First-principles data

crystal; symmetry; theory; result
tetragonal Zr8Rh; I4/mmm, #139; HSE12s; "cell volume V 389.9 Å³; number of formula units Z 2; volume per atom 21.66 Å³"
trigonal Mg3Ga4Se4S5; P-3m1, #164; r2SCAN+rVV10; "cell volume V (16 atoms) 348.3 Å³; volume per atom 21.77 Å³"
monoclinic Be2Si2AsP3; C2, #5; PBEsol; "cell volume V 273.9 Å³; number of formula units Z 2"
tetragonal AgAu5Cd2; I4/mmm, #139; SOGGA; "cell volume V 275.5 Å³; number of formula units Z 2"
tetragonal Zr7Sn; P4/mmm, #123; LDA; "cell volume V 170.8 Å³; number of formula units Z 1"
TlNpSbO6; Imma; r2SCAN; "cell volume V 612.0 Å³; number of formula units Z 4; volume per atom 17.00 Å³"
KTl3SnS3; Cc; r2SCAN; "cell volume V 934.1 Å³; number of atoms in the cell 32"
monoclinic Ra2MnBr6; P21/c, #14; r2SCAN+U+rVV10; "cell volume V 605.7 Å³; number of atoms in the cell 18"
cubic ordered Sr3Sn0.5Ge0.5O; Fm-3m, #225; r2SCAN; "cell volume V 1059 Å³; number of atoms in the cell 40"
orthorhombic Na2PdSb2; Cmcm, #63; r2SCAN+rVV10; cell volume V (20 atoms) 522.8 Å³
In3Al4As4Bi3; R3m; PBEsol; "cell volume V (hexagonal axes, Z = 3) 1213 Å³; volume per atom 28.89 Å³"
BaIn3; Pm-3m; PBEsol; "cell volume V (Z = 1) 118.4 Å³; volume per atom 29.61 Å³"
tetragonal Pt2NiGa; P4/mmm, #123; PET-OMat-S (machine-learned potential); "cell volume V 56.31 Å³; number of atoms in the cell 4"
hexagonal TaReSi; P-62m, #189; r2SCAN+rVV10; "cell volume V (9 atoms) 131.8 Å³; volume per atom 14.64 Å³"
orthorhombic LiCaVO4; Imma, #74; r2SCAN; "cell volume V 337.7 Å³; number of formula units Z 4"
trigonal Cd2ZnS2Se; P3m1, #156; PBE; "cell volume V 151.4 Å³; number of atoms in the cell 6; volume per atom 25.24 Å³"